Ni₂Sb₂Se₅ in Cmc2₁ by r²SCAN+rVV10 => energy of formation -0.27 eV per atom
Pd4Sb3Te5 in R3 by r²SCAN+rVV10 => energy of formation -0.36 eV per atom
Ta₂CoP in Amm2 by SCAN+rVV10 (remark: doubtful: it includes the strain energy of another functional's geometry) => energy of formation -0.59 eV per atom
Hf2Bi in C2/m, no spin by r²SCAN+rVV10 => energy of formation -0.17 eV per atom